{"compound": "Ca₂Pt₃Si₅", "space_group": "Ibam, #72", "method": "r2SCAN meta-GGA", "DOS at the Fermi level (SOC included) [per eV per atom]": 0.27, "atomization energy per atom with SOC [eV atom⁻¹]": 5.16}
{"compound": "C17H12F4O", "space_group": "P-1", "method": "r2SCAN+rVV10", "density of states effective mass for electrons [m_e]": 9.2, "Nc at 300 K [cm^-3]": 7.1e+20, "spacing of the two lowest CBs [eV]": 0.03, "hole effective mass [m_e]": 2.3, "density of states effective mass of holes [m_e]": 3.9, "hole effective density of states (Nv) at 300 K [cm^-3]": 1.9e+20}
{"compound": "C12H8O2", "space_group": "P21/c", "method": "r2SCAN+rVV10", "number of electrons in occupied 2p states per C atom": 2.7, "band center ε_2p − E_VBM of occupied C states [eV]": -4.74, "number of electrons in occupied 1s states per H atom": 0.7, "band center ε_1s − E_VBM of occupied H states [eV]": -5.67, "number of electrons in occupied 2p states per O atom": 4.6, "band center ε_2p − E_VBM of occupied O states [eV]": -2.87}
{"compound": "Al₄O₁₅Sc₂Sr₆", "space_group": "C2, #5", "system": "V_Al center, 4c (0.19, 0.04, 0.76)", "method": "r2SCAN with HSE06 band edges", "remark": "further charges may be stable", "(2-/0) charge transition level above the VBM [eV]": 1.87, "(2-/0) charge transition level below the CBM [eV]": 3.90, "(3-/2-) charge transition level above the VBM [eV]": 2.05, "(3-/2-) charge transition level below the CBM [eV]": 3.72}
{"compound": "Ir3PtB3", "space_group": "R-3", "method": "r2SCAN meta-GGA", "CIELAB lightness": 78, "a* value": 1, "CIE 1976 b* coordinate": 7, "C*ab": 7}
{"compound": "AlSc₃Zn₂", "space_group": "Cmmm, #65", "method": "r2SCAN meta-GGA", "elastic stiffness C44 [GPa]": 82.6, "elastic stiffness C55 [GPa]": 84.8, "elastic stiffness C66 [GPa]": 12.8}
{"compound": "Ga₃Pa₃RhRu₂", "space_group": "P6̄2m, #189", "method": "r2SCAN meta-GGA", "nearest-neighbour bond length d(Rh–Ga) [angstrom]": 2.59, "nearest-neighbour bond length d(Ru–Ga) [angstrom]": 2.73, "nearest-neighbour bond length d(Pa–Ru) [angstrom]": 2.88}
{"compound": "Ba2In2SnN4", "space_group": "R-3m", "method": "r2SCAN meta-GGA", "mass density [g/cm³]": 7.13, "energy above the convex hull of competing phases [meV atom⁻¹]": 232, "cohesive energy (E_coh) [eV atom⁻¹]": 3.74}